Computed values

tetragonal Nb8Os (space group I4/mmm, #139); r²SCAN; conventional cell volume (18 atoms): 314.5 Å³
tetragonal AuInSe2 (space group P-4m2, #115); r²SCAN; volume of the conventional unit cell (Z = 1): 110.5 Å³
triclinic Li5Mn6O12 (space group P1, #1); r²SCAN+U; volume of the unit cell: 219.9 Å³; number of atoms in the cell: 23
FeZn2 (space group I4/mmm); r²SCAN; conventional cell volume (Z = 2): 78.30 Å³
tetragonal Na2CdF2Cl2 (space group P4/mmm, #123); rev-vdW-DF2; volume of the unit cell: 168.9 Å³; number of atoms in the cell: 7
trigonal calcium phosphide (Ca3P2) (space group P-3m1, #164); r²SCAN; conventional cell volume (5 atoms): 132.6 Å³
PtSn4-type IrSn4; r²SCAN; unit cell volume: 464.7 Å³; number of formula units Z: 4
tetragonal Sc3Hf6Co8 (space group P4/m, #83); r²SCAN; cell volume V: 550.1 Å³; number of atoms in the cell: 34
trigonal ScMgIr2Ga2 (space group P-3m1, #164); r²SCAN; cell volume V: 94.62 Å³; number of atoms in the cell: 6
fcc gold; PBEsol; cell volume: 68.01 Å³; number of atoms in the cell: 4
orthorhombic perovskite barium titanate; PBEsol; conventional cell volume (Z = 2): 128.5 Å³; volume per atom: 12.85 Å³
TiIrCuIn (space group F-43m); optPBE-vdW; unit cell volume: 256.5 Å³; number of atoms in the cell: 16; volume per atom: 16.03 Å³
AuScO (space group P-1); r²SCAN; conventional cell volume (Z = 24): 1065 Å³
tetragonal TiTaSe (space group P4/nmm, #129); optB86b-vdW; cell volume V (Z = 2): 109.9 Å³
trigonal CoPtTe2 (space group P-3m1, #164); PET-OMat-S (machine-learned potential); unit cell volume: 79.62 Å³; number of atoms in the cell: 4
tetragonal IrNiSn4 (space group P4/mmm, #123); PBEsol; unit cell volume: 123.1 Å³; number of atoms in the cell: 6
antifluorite sodium sulfide (space group Fm-3m, #225); PBE; cell volume: 284.6 Å³; number of atoms in the cell: 12
Nb2CoAlS2 (space group Pm); PBE; cell volume (6 atoms): 92.08 Å³
monoclinic NaAu7O4 (space group C2/m, #12); r²SCAN; unit cell volume: 428.6 Å³; number of atoms in the cell: 24; volume per atom: 17.86 Å³
monoclinic zirconia (space group P2_1/c, #14); r²SCAN+rVV10; cell volume: 140.2 Å³; number of atoms in the cell: 12
TiNbS4 (space group P2/m); LDA; unit cell volume (6 atoms): 106.0 Å³
tetragonal K4SSe (space group P4/mmm, #123); MS-B86bl; cell volume: 230.4 Å³; number of formula units Z: 1; volume per atom: 38.40 Å³
cubic perovskite LaScO3 (space group Pm-3m); PBEsol; unit cell volume (Z = 1): 65.39 Å³; volume per atom: 13.08 Å³
tetragonal Mn2FeRu5 (space group P4/mmm, #123); r²SCAN; volume of the unit cell: 106.9 Å³; number of atoms in the cell: 8; volume per atom: 13.36 Å³
monoclinic SiGe5P8 (space group Pm, #6); PBE; volume of the conventional unit cell: 325.9 Å³; number of atoms in the cell: 14
rhombohedral Cd3ZnGe4O12 (space group R3, #146); r²SCAN; unit cell volume (hexagonal axes): 658.2 Å³; number of formula units Z: 3
trigonal Zn4HfTe6 (space group P-3m1, #164); r²SCAN; cell volume V (11 atoms): 330.6 Å³; volume per atom: 30.05 Å³
bixbyite lutetium oxide; HSE06+D3; conventional cell volume: 1098 Å³; number of formula units Z: 16
monoclinic RbTlCdSe2 (space group C2/m, #12); PBEsol; unit cell volume: 655.2 Å³; number of atoms in the cell: 20
hexagonal MgTiHg6 (space group P-6m2, #187); PET-OMat-S (machine-learned potential); volume of the unit cell (Z = 1): 175.0 Å³
rocksalt rubidium chloride (space group Fm-3m, #225); PBEsol+D3(BJ); unit cell volume: 262.5 Å³; number of atoms in the cell: 8
triclinic MoWV8 (space group P-1, #2); PET-OMat-S (machine-learned potential); unit-cell volume: 139.4 Å³; number of atoms in the cell: 10; volume per atom: 13.94 Å³